{"formula": "Au3TiTe4", "sg": "P-43m, #215", "xc": "Eliashberg theory (on r2SCAN's linear response, with PBEsol's spin-orbit correction)", "product of λ and the phonons' mean square energy in r2SCAN, with any correction for spin-orbit coupling [meV²]": 93, "logarithmic mean energy of the phonons that couple in r2SCAN, with any correction for spin-orbit coupling [meV]": 6.3}